crystal  space group  theory  result
LaNiGe3  I4mm  DFT (PBEsol)  volume of the conventional unit cell (10 atoms) 183.1 Å³
rock-salt NbC  Fm-3m  WC  volume of the conventional unit cell 88.45 Å³; number of atoms in the cell 8; volume per atom 11.06 Å³
Al1 V2  I4/mmm  AM05  volume of the conventional unit cell 83.50 Å³; number of atoms in the cell 6; volume per atom 13.92 Å³
O5 Sc2 Si1  Pnma  DFT (PBEsol)  volume of the conventional unit cell 407.1 Å³; number of atoms in the cell 32
Ge1 Pd1 Pt1 Si1  Pm  DFT (PBE)  volume of the conventional unit cell 128.9 Å³; number of formula units Z 2; volume per atom 16.11 Å³
Ge4 Ni2 Pd1 Ti1  Pm  MACE-MPA-0 (machine-learned potential)  volume of the conventional unit cell (8 atoms) 122.5 Å³
Ag5 F8 Na3  R-3m  r2SCAN meta-GGA  volume of the conventional unit cell (hexagonal axes, 48 atoms) 663.8 Å³
Hf2 Se10 Sn3  C2/m  r2SCAN+D3(BJ)  volume of the conventional unit cell (30 atoms) 783.1 Å³
Ge3Se2Te  P2/m  r2SCAN meta-GGA  volume of the conventional unit cell 283.8 Å³; number of formula units Z 2
Be1 Ge1 Hg1 Te4  I-4  mBEEF  volume of the conventional unit cell 429.2 Å³; number of atoms in the cell 14; volume per atom 30.66 Å³
B4 Nb1 Ti3  R-3m  r2SCAN meta-GGA  volume of the conventional unit cell (hexagonal axes, Z = 3) 282.9 Å³
Ti2MoNi  Fm-3m  PET-OMAD-S (machine-learned potential)  volume of the conventional unit cell 224.7 Å³; number of formula units Z 4
Cu1 S1  P-3m1  r2SCAN+rVV10  volume of the conventional unit cell (12 atoms) 198.6 Å³; volume per atom 16.55 Å³
CaIrIn2  Cmcm  r2SCAN meta-GGA  volume of the conventional unit cell 357.9 Å³; number of formula units Z 4
Au1 Ca7 O16 Sr8  C2/m  r2SCAN0  volume of the conventional unit cell 989.4 Å³; number of atoms in the cell 64
Te2 Zr1  P63mc  rev-vdW-DF2  volume of the conventional unit cell 182.7 Å³; number of formula units Z 2; volume per atom 30.46 Å³
Ge6SiC  P3m1  DFT (PBEsol)  volume of the conventional unit cell 157.2 Å³; number of formula units Z 1
In2 Lu3 Ru4 Y3  I4/mmm  HISS  volume of the conventional unit cell 507.5 Å³; number of formula units Z 2; volume per atom 21.14 Å³
Al1 Ga1 Sb2  C222  PBE+rVV10L  volume of the conventional unit cell 189.3 Å³; number of atoms in the cell 8
As2 Ga6 P1 Sb3  P31m  DFT (PBE)  volume of the conventional unit cell (12 atoms) 315.5 Å³
Ga5As3Te3  Cm  rev-vdW-DF2  volume of the conventional unit cell 591.4 Å³; number of formula units Z 2
Bi1 F1 S1  Pnma  rVV10  volume of the conventional unit cell (12 atoms) 234.3 Å³
BiOBr  Pnma  HSE06+D3  volume of the conventional unit cell 251.6 Å³; number of formula units Z 4
Nb3 Te5  P1  r2SCAN+rVV10  volume of the conventional unit cell (32 atoms) 823.0 Å³; volume per atom 25.72 Å³
InAlN2  I-42d  PET-OMAD-S (machine-learned potential)  volume of the conventional unit cell 203.8 Å³; number of formula units Z 4
Cu1 La2 Pd5 S8  Pmmm  DFT (PBEsol)  volume of the conventional unit cell 594.2 Å³; number of atoms in the cell 32; volume per atom 18.57 Å³
Al1 Ta8  C2/m  PET-MAD-S 1.6 (machine-learned potential)  volume of the conventional unit cell (Z = 2) 320.4 Å³
In1 O6 V2  P21/m  r2SCAN meta-GGA  volume of the conventional unit cell 194.0 Å³; number of atoms in the cell 18
wurtzite MgSe  P63mc  DFT (PBEsol)  volume of the conventional unit cell (4 atoms) 104.6 Å³; volume per atom 26.14 Å³
Cu4 Ge1 Pd1  C2/m  r2SCAN meta-GGA  volume of the conventional unit cell (Z = 2) 151.8 Å³
As2 O3  Cc  r2SCAN meta-GGA  volume of the conventional unit cell (Z = 4) 342.6 Å³
Ag1 Cr2 S4  C2/m  PET-OMat-S (machine-learned potential)  volume of the conventional unit cell 258.5 Å³; number of atoms in the cell 14